Computed values

With PBEsol, we obtain for orthorhombic YSc2GaN4 (space group Cmmm, no. 65) a hole effective mass (harmonic mean over directions) of 0.340 mₑ, a VRH shear modulus G of 112.8 GPa, an E_VRH of 283.6 GPa, a ν (Hill average) of 0.258 and an isotropic aggregate VP of 7.949 km s⁻¹. Calculations on tetragonal Y4CAsS2 (space group I4/mmm, no. 139) with r²SCAN yield a modulus of rigidity (G) of 70 GPa and an E-modulus of 168 GPa. Calculations on chalcopyrite LiAlTe2 with r²SCAN yield a hole effective mass (harmonic mean over directions) of 0.453 mₑ. Calculations on orthorhombic NaMo3S3 (space group Imma, no. 74) with r2SCAN+rVV10 yield an E_f of -0.82 eV/atom. Calculations on Ca2AsCl (space group R-3m) with PBEsol yield a CBM effective mass of 0.44 mₑ. With r²SCAN, we obtain for tetragonal Fe2Pd5In (space group P4/mmm, no. 123) a net magnetization of 0.96 μB per atom. With r2SCAN+U, we obtain for Rb7Fe2F11 (space group I4/mmm) a volumetric mass density of 3.99 g cm⁻³ and an E_compound − E_competing phases of 8 meV atom⁻¹. Calculations on Be-doped BP (10^19 cm⁻³) grown at 900 °C with an anion share of 0 with r2SCAN yield a log10 of the hole concentration in cm⁻³ of 18.85, a log₁₀ solid solubility (cm⁻³) of 18.90 and a chemical potential excess over saturation of 0.0493 eV.